Calculated properties

MoAl₅ in contact with diamond(111)
functional: DFT (r2SCAN)
areal energy density of the interface: 2.67 J/m²

NbH2 on ZnO(0001)
functional: DFT (r2SCAN)
areal energy density of the interface: -1.44 J/m²